When TiRhSn (Cm) is calculated with r²SCAN (remark: signs depend on the cell's orientation), the r33 (ionic) is -0.09 pm/V, the r23 (ionic) is 0.82 pm/V, the r51 (ionic) is 1.03 pm/V, the r42 (ionic) is 0.31 pm/V, the r31 (ionic) is -1.25 pm/V and the r21 (ionic) is 0.84 pm/V.
When GeSiON$_{2}$ (P2$_{1}$) is calculated with r²SCAN (remark: signs depend on the cell's orientation), the r22 (ionic) is -0.07 pm/V, the r32 (ionic) is 0.38 pm/V, the r61 (ionic) is 0.04 pm/V, the r12 (ionic) is -0.11 pm/V, the r43 (ionic) is 0.15 pm/V and the r52 (ionic) is 0.36 pm/V.
We ran r²SCAN on Li$_{3}$NbO$_{4}$ (Pmn2$_{1}$) (remark: signs depend on the cell's orientation) and found that its r33 (ionic) is 1.43 pm/V, its r13 (ionic) is 0.17 pm/V, its r51 (ionic) is 0.04 pm/V, its r42 (ionic) is -0.03 pm/V and its r23 (ionic) is -0.25 pm/V.
We ran r²SCAN on HgBeSe2 (I-42d) (remark: signs depend on the cell's orientation) and found that its r63 (ionic) is -8.75 pm/V and its r41 (ionic) is -1.95 pm/V.
We ran r2SCAN and r2SCAN+rVV10 on Au$_{2}$(SeO$_{3}$)$_{2}$(SeO$_{4}$) (Cmc2$_{1}$) (remark: signs depend on the cell's orientation) and found that its r33 (ionic) is 1.42 pm/V, its r13 (ionic) is -0.32 pm/V, its r23 (ionic) is 0.93 pm/V, its r42 (ionic) is 0.72 pm/V and its r51 (ionic) is 0.78 pm/V.
When MgRh$_{2}$SnO$_{6}$ (R3) is calculated with r²SCAN (remark: signs depend on the cell's orientation), the r33 (ionic) is -1.06 pm/V, the r22 (ionic) is -0.15 pm/V, the r13 (ionic) is -0.86 pm/V, the r11 (ionic) is -0.22 pm/V, the r51 (ionic) is -0.42 pm/V and the r41 (ionic) is -0.06 pm/V.
When LiMgAs (F-43m) is calculated with r²SCAN (remark: signs depend on the cell's orientation), the r41 (ionic) is 0.39 pm/V.
When RbMg(CO$_{3}$)F (P$\bar{6}$2m) is calculated with r²SCAN (remark: signs depend on the cell's orientation), the r11 (ionic) is 0.55 pm/V.
We ran r²SCAN on Mg$_{3}$Ti$_{2}$O$_{7}$ (Cmc2$_{1}$) (remark: signs depend on the cell's orientation) and found that its r33 (ionic) is 26.7 pm/V, its r42 (ionic) is 13.5 pm/V, its r23 (ionic) is 10.5 pm/V, its r13 (ionic) is 4.77 pm/V and its r51 (ionic) is 0.70 pm/V.